Calculations on HfBeB (Pmmm, no. 47) with r²SCAN yield a magnetic moment per formula unit of 0.00 μB.

Calculations on Ag12Zn11In12HfSe36 (P1) with r2SCAN+rVV10 yield a magnetic moment of 0.00 μB/formula unit.

Calculations on CuAgCr2Ti2S8 (Imm2) with BLYP (remark: another spin order may be lower) yield a total magnetic moment per formula unit of 5.90 μB.

Calculations on NaSmSe2 (R-3m) with r2SCAN+rVV10 (remark: 4f moments left out) yield a magnetic moment per formula unit of 0.00 μB.

Calculations on Cs2Ac2USe6 (C2/m) with r2SCAN+rVV10 yield a total magnetic moment per formula unit of 2.00 μB.

Calculations on Nb₂V₂IrAl (Cmcm, no. 63) with r²SCAN yield a total magnetic moment per formula unit of 0.00 μB.

Calculations on C15 NdIr₂ with rMS-RPBEl (remark: other calculations of this phase find no net moment) yield a magnetic moment per formula unit of 3.00 μB.

With GGA-PBEsol, we obtain for Sr₈Ir₄CoPd₃ (R3m, no. 160) (remark: another spin order may be lower) a net magnetic moment of 1.99 μB per formula unit.